Simulation summary

[r²SCAN] Ir2Ba2Ge2B in C2/m: cell volume V (Z = 2) = 328.7 Å³
[GGA-PBE] Sc3LuS4 in Pm-3m: cell volume V = 146.2 Å³, number of atoms in the cell = 8, volume per atom = 18.27 Å³
[r²SCAN] Sn3La6O2 in I4/mmm: cell volume V = 642.5 Å³, number of atoms in the cell = 22, volume per atom = 29.20 Å³
[MACE-MPA-0 (machine-learned potential)] ZnNiSc in Imma: cell volume V = 180.9 Å³, number of formula units Z = 4
[DFT-LDA] Al2S2Se in Imm2: cell volume V (10 atoms) = 214.1 Å³
[AM05] SrPtAuIn in R3m: cell volume V (hexagonal axes) = 289.6 Å³, number of atoms in the cell = 12
[PET-OMat-S (machine-learned potential)] EuBa2Si6 in P-3m1: cell volume V = 215.9 Å³, number of atoms in the cell = 9
[HSEsol] InAgFr2Br6 in Fm-3m: cell volume V (Z = 4) = 1318 Å³
[PET-MAD-S 1.6 (machine-learned potential)] Pd3Ag3Au2 in P4mm: cell volume V = 132.0 Å³, number of formula units Z = 1
[GGA-PBEsol] NaCl-type GdP: cell volume V (Z = 4) = 180.7 Å³
[r²SCAN+rVV10] Au3Zr3Hf2B in P63/mcm: cell volume V (18 atoms) = 332.1 Å³
[GGA-PBEsol] ordered In0.75Al0.25P0.5Sb0.5 in C2: cell volume V = 907.8 Å³, number of atoms in the cell = 32, volume per atom = 28.37 Å³
[r²SCAN] GaHf3C2 in R-3m: cell volume V (hexagonal axes, Z = 6) = 540.0 Å³
[r²SCAN] Ca2BN5 in I-4m2: cell volume V (Z = 2) = 230.9 Å³
[GGA-PBEsol] Ni2MnMo in I4/mmm: cell volume V (8 atoms) = 93.35 Å³
[r²SCAN] AuRuTa2 in Fm-3m: cell volume V = 269.8 Å³, number of formula units Z = 4, volume per atom = 16.86 Å³
[rev-vdW-DF2] WAs in I41md: cell volume V = 132.2 Å³, number of formula units Z = 4
[PET-OMAD-S (machine-learned potential)] Zr2HfCN2 in Imm2: cell volume V (Z = 2) = 143.4 Å³, volume per atom = 11.95 Å³
[GGA-PBE] V2RuCoGe2 in Pmn21: cell volume V = 166.8 Å³, number of atoms in the cell = 12
[GGA-PBEsol] GaAuSTe in Aem2: cell volume V (32 atoms) = 808.5 Å³, volume per atom = 25.26 Å³
[r²SCAN] CrWSi3C5 in P3m1: cell volume V (10 atoms) = 111.2 Å³
[PET-MAD-S 1.6 (machine-learned potential)] In3Hg2Ag3Te4Se4 in P2: cell volume V = 500.1 Å³, number of formula units Z = 1
[r²SCAN] In2O5C in Pbam: cell volume V (32 atoms) = 399.0 Å³, volume per atom = 12.47 Å³
[GGA-PBEsol] NbAs in I41md: cell volume V = 137.2 Å³, number of formula units Z = 4, volume per atom = 17.15 Å³